r2SCAN predicts that Y<sub>3</sub>CuSiS<sub>7</sub> (space group P6<sub>3</sub>) (remark: signs depend on the cell's orientation) has a second-harmonic coefficient (d33) of 6.10 pm/V and a second-harmonic coefficient (d31) of 0.22 pm/V.

r2SCAN predicts that LaAl<sub>3</sub>(BO<sub>3</sub>)<sub>4</sub> (space group R32) (for T = 600 K) has a lattice thermal conductivity of 4.9 W/(m K), an isotopically pure lattice thermal conductivity of 4.9 W/(m K), a lattice thermal conductivity in 100 nm grains of 4.4 W/(m K), a lattice thermal diffusivity of 1.3 mm²/s, an isochoric heat capacity of 3.70 MJ/(m³ K) and a heat capacity weighted anharmonic linewidth percent of frequency of 2.4.

r2SCAN with HSE06's shift gives Ge–Si–Te glass (39 at.% Ge, 24 at.% Si and 37 at.% Te) (remark: a learned potential made the glass) a refractive index at 1550 nm of 4.257.

r2SCAN+U gives ScWMoO<sub>6</sub> (space group P-31c) an electron density of states mass of 5.0 m_e, an effective density of conduction states at 300 K of 2.8e+20 per cm³, a distance to the next conduction band of its spin of 0.00 eV, a hole mass of 7.9 m_e, a hole density of states mass of 16 m_e and an effective density of valence states at 300 K of 1.6e+21 per cm³.